First-principles data

| formula | space group | functional | result |
|---|---|---|---|
| Ca3V2O8 | #98 | DFT (r2SCAN) | unit cell volume (156 atoms) 2123 Å³ |
| Ta8W8PtC8N7 | #187 | DFT (r2SCAN) | volume of the conventional unit cell (32 atoms) 350.4 Å³ |
| BaRu2O8 | #12 | MACE-MPA-0 (machine-learned potential) | unit cell volume 402.5 Å³; number of formula units Z 2; volume per atom 18.30 Å³ |
| t-HfO2 | - | CHGNet 0.3.0+D3(BJ) (machine-learned potential) | volume of the unit cell 66.85 Å³; number of formula units Z 2 |
| TmPtScO5 | #8 | DFT (r2SCAN) | cell volume (128 atoms) 1519 Å³ |
| CoMn4N4 | #87 | DFT (r2SCAN) | volume of the unit cell 169.9 Å³; number of atoms in the cell 18; volume per atom 9.440 Å³ |
| BiPO4 | P21/m | r2SCAN+rVV10 | unit cell volume (Z = 2) 159.2 Å³ |
| alpha-PbO2 | #60 | MACE-MPA-0 (machine-learned potential) | cell volume (Z = 4) 172.8 Å³ |
| LiAgIn2Se4 | #31 | r2SCAN+rVV10 | volume of the unit cell (Z = 2) 426.2 Å³; volume per atom 26.64 Å³ |
| InGa2Al2As5 | #119 | PET-OMat-S (machine-learned potential) | unit cell volume 495.9 Å³; number of atoms in the cell 20 |
| wurtzite ZnS | P63mc | PET-OMat-S+D3(BJ) (machine-learned potential) | cell volume V 77.91 Å³; number of formula units Z 2; volume per atom 19.48 Å³ |
| YScSe2 | #227 | DFT (r2SCAN) | unit cell volume (Z = 16) 1415 Å³; volume per atom 22.11 Å³ |
| Au3In2 | P-3m1 | PET-OMAD-S (machine-learned potential) | volume of the conventional unit cell (5 atoms) 103.1 Å³ |
| Zr3VSe8 | #12 | r2SCAN+rVV10 | unit-cell volume 602.2 Å³; number of formula units Z 2 |
| BaMgPtGe2 | #119 | DFT (r2SCAN) | unit cell volume (Z = 2) 221.6 Å³; volume per atom 22.16 Å³ |
| Ru2HgSi | P4/mmm | DFT (PBEsol) | unit cell volume 57.70 Å³; number of atoms in the cell 4 |